Crystal  Theory  Remark  Result
SnS2 on MoSi2N4  HSE06 with r²SCAN's spin-orbit shift  -  calculated band gap Eg of MoSi2N4 2.40 eV; calculated band gap Eg of SnS2 2.46 eV
PtTeSe/PtS2 vdW heterojunction  HSE06 with r²SCAN's spin-orbit shift  -  calculated band gap Eg of PtS2 2.62 eV; calculated band gap Eg of PtTeSe 1.13 eV
PdS2/GaSe vdW heterojunction  HSE06 with r²SCAN's spin-orbit shift  -  calculated band gap Eg of GaSe 2.983 eV; calculated band gap Eg of PdS2 2.214 eV
MgPSe3 on MoSi2N4  HSE06 with r²SCAN's spin-orbit shift  -  calculated band gap Eg of MoSi2N4 2.396 eV; calculated band gap Eg of MgPSe3 3.039 eV
GaS on SnSe  HSE06 with r²SCAN's spin-orbit shift  -  calculated band gap Eg of SnSe 1.510 eV; calculated band gap Eg of GaS 3.297 eV
AlOCl/Bi2Se3 vdW heterojunction  HSE06 with r²SCAN's spin-orbit shift  -  calculated band gap Eg of Bi2Se3 0.915 eV; calculated band gap Eg of AlOCl 7.51 eV
MoSeTe/WSTe vdW heterojunction  HSE06 with r²SCAN's spin-orbit shift  -  calculated band gap Eg of WSTe 1.649 eV; calculated band gap Eg of MoSeTe 1.592 eV
W0.5Mo0.5Te2/MoSeS vdW heterojunction  HSE06 with r²SCAN's spin-orbit shift  -  calculated band gap Eg of MoSeS 1.94 eV; calculated band gap Eg of W0.5Mo0.5Te2 1.29 eV
PbI2/Sb2Te2Se vdW heterojunction  HSE06 with r²SCAN's spin-orbit shift  -  calculated band gap Eg of Sb2Te2Se 0.762 eV; calculated band gap Eg of PbI2 2.54 eV
In2Se3-oct/GeS vdW heterojunction  HSE06 with r²SCAN's spin-orbit shift  unreliable, as it has next to no gap  calculated band gap Eg of GeS 2.38 eV; calculated band gap Eg of In2Se3-oct 1.50 eV
WSi2N4/WSeTe vdW heterojunction  HSE06 with r²SCAN's spin-orbit shift  -  calculated band gap Eg of WSeTe 1.49 eV; calculated band gap Eg of WSi2N4 2.73 eV
BN on WSTe  HSE06 with r²SCAN's spin-orbit shift  -  calculated band gap Eg of WSTe 1.65 eV; calculated band gap Eg of BN 5.65 eV
BiTeCl/PtSe2 vdW heterojunction  HSE06 with r²SCAN's spin-orbit shift  -  calculated band gap Eg of PtSe2 1.74 eV; calculated band gap Eg of BiTeCl 1.54 eV